Calculated properties

Crystal, Symmetry, Theory, Result
AgCu6Si, P-6m2, PBEsol, cell volume 97.01 Å³; number of atoms in the cell 8; volume per atom 12.13 Å³
1T-NiTe2, P-3m1, r²SCAN+rVV10, volume of the conventional unit cell 68.02 Å³; number of formula units Z 1; volume per atom 22.67 Å³